Sc5PdAg4 (space group P4/mmm) | r2SCAN | ΔHf: -0.4 eV per atom
ZnBe2Se3 (space group Imm2), bands: hse06, direction: fastest, kelvin: 300, field: 100, length: 50 | ensemble Monte Carlo (on r2SCAN's valleys corrected by HSE06) | electron vd,max: 1.39 10⁷ cm/s | field strength at which the electron drift velocity rises to 90% of its maximum: 95 kV/cm | drop in electron drift velocity from its peak to its value at twice the peak field: 14 % | drift velocity of electrons in an electric field of 100 kV/cm: 1.27 10⁷ cm/s | mean electron energy ⟨E⟩ (F = 100 kV/cm): 0.117 eV | mean electron velocity over the first 50 nm of travel (E = 100 kV/cm): 1.26 10⁷ cm/s
YOs2SiC (space group Cmcm) | the Boltzmann equation for a metal (r2SCAN, scaled by Ziman's formula, with PBEsol's spin-orbit correction) | r2SCAN Ziman electron-phonon resistivity at 77 K, SOC-corrected where applicable: 7.17 μΩ·cm
film of Mo (110) on La2O3 (0001) | r2SCAN+rVV10 (remark: this method failed a lab check: a work of adhesion's change between two substrates) | ideal work of separation (W_sep): 1.62 J m⁻² | work of adhesion (capped at twice the metal surface energy): 1.62 J m⁻² | wetting angle θ: 121 °
HgP2 (space group Pna21), at 600 K | r2SCAN | cubic force at classical thermal amplitudes (% of harmonic): 26 | Γ_4ph as a percentage of Γ_total for heat-carrying phonons: 27 | percentage contribution of tunneling to thermal conductivity: 11
SrAuGa (space group P213) | r2SCAN | bulk modulus K: 56 GPa
CoCrCl6 (space group C2) | r2SCAN+U+rVV10 | calculated monolayer energy gap: 2.23 eV | calculated monolayer minimum same-spin direct bandgap: 2.23 eV
BaCrO4 (barium chromate) (space group Pnma) | revTPSS (remark: from a calculation that gave no moduli) | elastic stiffness constant C11: 86.2 GPa | elastic stiffness constant C12: 40.8 GPa | elastic stiffness constant C13: 38.9 GPa | elastic stiffness constant C33: 103 GPa | elastic stiffness constant C44: -2.5 GPa | elastic stiffness constant C66: 15.5 GPa
KBaFeF6 (space group P312) | r2SCAN+U | K 3p electron count per atom (filled states): 6.0 | normalized first moment of the occupied K 3p projected density of states about the VBM: -9.76 eV | Ba 5p electron count per atom (filled states): 5.9 | normalized first moment of the occupied Ba 5p projected density of states about the VBM: -9.23 eV | Fe 3d electron count per atom (filled states): 5.5 | normalized first moment of the occupied Fe 3d projected density of states about the VBM: -4.82 eV
Ag8Al (space group I4/mmm), +3% biaxial strain in the (110) plane | SevenNet-l3i5 (machine-learned potential) | frequency of the lowest Γ-point optical mode (negative values denote imaginary frequencies): 62.81 cm-1
Sr4CaYCu4Co2O14 (space group C2/m) | r2SCAN+U | volume: 13 Å³ per atom
In2Se3-tet on PbBi2Te4 | r2SCAN+rVV10 | interface binding energy: 12.58 meV Å⁻² | interfacial distance: 3.584 Å
Tl2BaSn2Te4 (space group C2/m), uniaxial [010] strain of +1.5% | MACE-MPA-0 (machine-learned potential) | strain energy Es: 0.672 meV atom⁻¹ | stress along the uniaxial loading direction (positive for tension): 0.370 GPa
Fe2Ga3Si (space group Fd-3m) | r2SCAN | max. atomic moment: 1.46 μB | μ0M: 0.00 T | absolute spin polarisation at the Fermi level: 0.00 % | E(lowest non-FM order) − E(FM): -47 meV per magnetic atom
MgCu2GeSe4 (space group I-4) | PBEsol | ΔHf: -0.5 eV per atom
RbNaI2O6 (space group Pm) | SevenNet-0 (machine-learned potential) (remark: without LO-TO splitting) | ω_max(Γ): 779 cm-1
Ga4AsP3 (space group P-43m), P vacancy | r2SCAN with HSE06 band edges | zero-phonon line for electron capture in charge state +1: 1.00 eV | Franck–Condon shift for electron capture at charge +1: 0.40 eV | mean energy of the phonons coupled to electron capture by a center of charge +1: 15 meV | lower bound on the HR factor for electron capture at charge +1: 26.8 | classical CC-diagram barrier to nonradiative electron trapping by a defect of charge +1: 0.22 eV | Eem (radiative e⁻ capture, initial charge +1): 0.60 eV
MnBO3 (space group C2/c), at 300 K | r2SCAN+U | wavenumber below which modes carry 50% of the heat in a polycrystal with 100 nm grains: 155 cm-1 | wavenumber below which modes carry 90% of the heat in a polycrystal with 100 nm grains: 308 cm-1
CaLa2ZrO6 (space group R3), at 600 K | r2SCAN | a-axis lattice thermal conductivity of a single 100 nm grain: 1.9 W/m-K | κL along b in a single 100 nm grain: 1.9 W/m-K | single-grain lattice thermal conductivity κl (c axis, 100 nm grain): 1.6 W/m-K
C11H10AgN3O3 (space group P2/c) | r2SCAN+rVV10 | silver electric field gradient (Vzz): -17.9 ×10²¹ V/m² | Ag quadrupolar asymmetry parameter ηQ: 0.42
Pt2Ni3Al5 (space group P2/m), -2.4% uniaxial strain along [001] | r2SCAN | DOS within ~0.2 eV of EF: 0.336 states/eV per atom | strain energy Es: 2.481 meV atom⁻¹ | stress along the uniaxial loading direction (positive for tension): -2.421 GPa
Pt2Sc2O7 (space group Fd-3m), electrons | r2SCAN+SOC | Seebeck coefficient (1e+18 cm⁻³ doping, 300 K): -562 uV/K | Seebeck coefficient (1e+19 cm⁻³ doping, 300 K): -365 uV/K | Seebeck coefficient (1e+20 cm⁻³ doping, 300 K): -178 uV/K | Seebeck coefficient (1e+21 cm⁻³ doping, 300 K): -50 uV/K
Rb3Ag2RhCl9 (space group P-3m1) | r2SCAN+rVV10 | silver electric field gradient (Vzz): 0.38 ×10²¹ V/m² | Ag quadrupolar asymmetry parameter ηQ: 0.00 | rhodium electric field gradient (Vzz): -0.49 ×10²¹ V/m² | Rh quadrupolar asymmetry parameter ηQ: 0.00
Zn3S2Te (space group I-4m2), ε = -1.5% along [001], all other strain components zero | Stillinger-Weber (force field) | strain energy Es: 1.679 meV atom⁻¹ | stress along the uniaxial loading direction (positive for tension): -1.602 GPa